Computed values

With r2SCAN+rVV10, we obtain for RbAg₂CuTe₂ in C2/m an electrons per atom (filled shells, Te 5s) of 1.8, a band centre from the valence band top (filled shells, Te 5s) of -11.64 eV, an electrons per atom (filled shells, Te 5p) of 4.9 and a band centre from the valence band top (filled shells, Te 5p) of -2.99 eV.
With r²SCAN, we obtain for SrIr₄Ga₂Ge₄ in I4̄2m an electrons per atom (filled shells, Ge 4s) of 1.5, a band centre from the valence band top (filled shells, Ge 4s) of -8.84 eV, an electrons per atom (filled shells, Ge 4p) of 2.7 and a band centre from the valence band top (filled shells, Ge 4p) of -3.55 eV.
With r²SCAN, we obtain for RbAuF₆ in R3̄ an electrons per atom (filled shells, Rb 4p) of 6.0, a band centre from the valence band top (filled shells, Rb 4p) of -6.50 eV, an electrons per atom (filled shells, Au 5d) of 7.9, a band centre from the valence band top (filled shells, Au 5d) of -4.94 eV, an electrons per atom (filled shells, F 2p) of 5.5 and a band centre from the valence band top (filled shells, F 2p) of -1.97 eV.
With r2SCAN+rVV10, we obtain for tricalcium diarsenide in R3̄c an electrons per atom (filled shells, As 4s) of 1.8, a band centre from the valence band top (filled shells, As 4s) of -9.05 eV, an electrons per atom (filled shells, As 4p) of 5.0 and a band centre from the valence band top (filled shells, As 4p) of -0.91 eV.
Calculations on C₁₂H₁₃NOS in P2₁ with r2SCAN+rVV10 yield an electrons per atom (filled shells, C 2p) of 2.8, a band centre from the valence band top (filled shells, C 2p) of -4.88 eV, an electrons per atom (filled shells, H 1s) of 0.7, a band centre from the valence band top (filled shells, H 1s) of -5.32 eV, an electrons per atom (filled shells, O 2p) of 4.6 and a band centre from the valence band top (filled shells, O 2p) of -3.78 eV.
Calculations on Y₃MgN in Pm3̄m with r²SCAN yield an electrons per atom (filled shells, Y 4d) of 2.0, a band centre from the Fermi level (filled shells, Y 4d) of -1.33 eV, an electrons per atom (filled shells, N 2p) of 4.2 and a band centre from the Fermi level (filled shells, N 2p) of -3.49 eV.
Calculations on Rb₄LiPu₃O₁₂ in I4/m with r2SCAN+U yield an electrons per atom (filled shells, Rb 4p) of 5.9, a band centre from the valence band top (filled shells, Rb 4p) of -9.12 eV, an electrons per atom (filled shells, Pu 6d) of 1.7, a band centre from the valence band top (filled shells, Pu 6d) of -3.48 eV, an electrons per atom (filled shells, Pu 5f) of 4.8 and a band centre from the valence band top (filled shells, Pu 5f) of -2.09 eV.
With r²SCAN, we obtain for Mg₃RhAl₃Ge₂ in P6̄2m an electrons per atom (filled shells, Ge 4p) of 3.7 and a band centre from the Fermi level (filled shells, Ge 4p) of -2.89 eV.
Calculations on Sr₂Au₄ZnSi₃ in P4̄m2 with r²SCAN yield an electrons per atom (filled shells, Au 5d) of 9.6, a band centre from the Fermi level (filled shells, Au 5d) of -5.41 eV, an electrons per atom (filled shells, Zn 3d) of 10, a band centre from the Fermi level (filled shells, Zn 3d) of -7.74 eV, an electrons per atom (filled shells, Si 3p) of 3.4 and a band centre from the Fermi level (filled shells, Si 3p) of -3.31 eV.
With r²SCAN, we obtain for YPd₅Ga in P4/mmm an electrons per atom (filled shells, Y 4d) of 2.0, a band centre from the Fermi level (filled shells, Y 4d) of -2.64 eV, an electrons per atom (filled shells, Pd 4d) of 9.3, a band centre from the Fermi level (filled shells, Pd 4d) of -2.54 eV, an electrons per atom (filled shells, Ga 4s) of 1.1 and a band centre from the Fermi level (filled shells, Ga 4s) of -6.96 eV.
Calculations on Ca₃MoO₆ in P2₁/c with r²SCAN yield an electrons per atom (filled shells, Mo 4d) of 3.3, a band centre from the valence band top (filled shells, Mo 4d) of -3.93 eV, an electrons per atom (filled shells, O 2p) of 5.1 and a band centre from the valence band top (filled shells, O 2p) of -1.71 eV.
With r2SCAN+rVV10, we obtain for K₂CePa₂Se₆ in C2/m an electrons per atom (filled shells, Pa 5f) of 1.9, a band centre from the Fermi level (filled shells, Pa 5f) of -1.16 eV, an electrons per atom (filled shells, Se 4p) of 4.6 and a band centre from the Fermi level (filled shells, Se 4p) of -3.68 eV.
Calculations on Mg₃Ag₃Zn₂Ga in P6̄2m with r²SCAN yield an electrons per atom (filled shells, Ag 4d) of 9.9, a band centre from the Fermi level (filled shells, Ag 4d) of -5.31 eV, an electrons per atom (filled shells, Zn 3d) of 10, a band centre from the Fermi level (filled shells, Zn 3d) of -7.78 eV, an electrons per atom (filled shells, Ga 4s) of 1.5 and a band centre from the Fermi level (filled shells, Ga 4s) of -6.41 eV.
With r²SCAN, we obtain for HfNiPdZn in F4̄3m an electrons per atom (filled shells, Hf 5d) of 3.2, a band centre from the Fermi level (filled shells, Hf 5d) of -2.91 eV, an electrons per atom (filled shells, Ni 3d) of 8.9, a band centre from the Fermi level (filled shells, Ni 3d) of -1.96 eV, an electrons per atom (filled shells, Pd 4d) of 9.2 and a band centre from the Fermi level (filled shells, Pd 4d) of -4.04 eV.
With r²SCAN, we obtain for VCr₂C in Cmcm an electrons per atom (filled shells, V 3d) of 3.9, a band centre from the Fermi level (filled shells, V 3d) of -2.35 eV, an electrons per atom (filled shells, Cr 3d) of 5.1, a band centre from the Fermi level (filled shells, Cr 3d) of -2.68 eV, an electrons per atom (filled shells, C 2p) of 3.4 and a band centre from the Fermi level (filled shells, C 2p) of -5.30 eV.
Calculations on SnAs₄Te₇ in P3̄m1 with r2SCAN+rVV10 yield an electrons per atom (filled shells, Sn 5s) of 1.8, a band centre from the valence band top (filled shells, Sn 5s) of -6.32 eV, an electrons per atom (filled shells, Sn 5p) of 2.0, a band centre from the valence band top (filled shells, Sn 5p) of -4.18 eV, an electrons per atom (filled shells, As 4s) of 1.9 and a band centre from the valence band top (filled shells, As 4s) of -10.95 eV.
With r2SCAN+rVV10, we obtain for NaTl₅Br₆ in C2/m an electrons per atom (filled shells, Tl 6s) of 1.9, a band centre from the valence band top (filled shells, Tl 6s) of -3.76 eV, an electrons per atom (filled shells, Tl 6p) of 0.8, an electrons per atom (filled shells, Br 4p) of 5.4 and a band centre from the valence band top (filled shells, Br 4p) of -1.89 eV.
Calculations on Y6Ni2Au in Immm with r²SCAN yield an electrons per atom (filled shells, Y 4d) of 2.1, a band centre from the Fermi level (filled shells, Y 4d) of -1.48 eV, an electrons per atom (filled shells, Ni 3d) of 8.9, a band centre from the Fermi level (filled shells, Ni 3d) of -2.04 eV, an electrons per atom (filled shells, Au 5d) of 9.5 and a band centre from the Fermi level (filled shells, Au 5d) of -4.87 eV.
With r²SCAN, we obtain for Sr₇Os₄O₁₉ in C2/m an electrons per atom (filled shells, Os 5d) of 5.1, a band centre from the Fermi level (filled shells, Os 5d) of -5.65 eV, an electrons per atom (filled shells, O 2p) of 5.0 and a band centre from the Fermi level (filled shells, O 2p) of -3.94 eV.
Calculations on BaSr₂SnO₅ in Immm with r²SCAN yield an electrons per atom (filled shells, O 2p) of 5.3 and a band centre from the valence band top (filled shells, O 2p) of -1.45 eV.
With r2SCAN+U, we obtain for Rb₃Cd₂NiF₉ in P3̄m1 an electrons per atom (filled shells, F 2p) of 5.8 and a band centre from the valence band top (filled shells, F 2p) of -2.34 eV.
Calculations on YIrAs in I4₁md with r²SCAN yield an electrons per atom (filled shells, As 4p) of 3.7 and a band centre from the Fermi level (filled shells, As 4p) of -4.19 eV.
With r²SCAN, we obtain for Mg₃IrAg₂In₃ in P6̄2m an electrons per atom (filled shells, Ir 5d) of 8.5, a band centre from the Fermi level (filled shells, Ir 5d) of -2.38 eV, an electrons per atom (filled shells, Ag 4d) of 9.8, a band centre from the Fermi level (filled shells, Ag 4d) of -5.43 eV, an electrons per atom (filled shells, In 5s) of 1.4 and a band centre from the Fermi level (filled shells, In 5s) of -5.78 eV.
With r2SCAN+rVV10, we obtain for Ba₄SbOTe in Cmcm an electrons per atom (filled shells, O 2p) of 5.3, a band centre from the Fermi level (filled shells, O 2p) of -4.33 eV, an electrons per atom (filled shells, Te 5s) of 1.9, a band centre from the Fermi level (filled shells, Te 5s) of -12.18 eV, an electrons per atom (filled shells, Te 5p) of 5.3 and a band centre from the Fermi level (filled shells, Te 5p) of -3.92 eV.